Computed values

Ga$_4$AlSr (P6/mmm)
functional: HISS
frequency of the lowest Γ-point optical mode (negative values denote imaginary frequencies): 65.47 cm-1

Ta6V5Ru (Immm)
functional: r2SCAN
density of states at the Fermi energy including spin-orbit interaction: 1.18 per eV per atom
atomization energy per atom with SOC: 6.33 eV/atom

Li2SeO4 (R-3), at 300 K
functional: r2SCAN
median phonon MFP for thermal transport: 48 nm
median v$_g$ (heat carriers): 2.5 km/s
median relaxation time of heat-carrying phonons: 16 ps

Ga$_2$I$_3$ (P2$_1$/c)
functional: r2SCAN+rVV10 and r2SCAN
position of the strongest infrared absorption band: 197 cm-1
integrated IR intensity (strongest peak): 91.5 km/mol
total infrared intensity: 545 km/mol
largest ω$_{LO}$ among the polar modes: 214 cm-1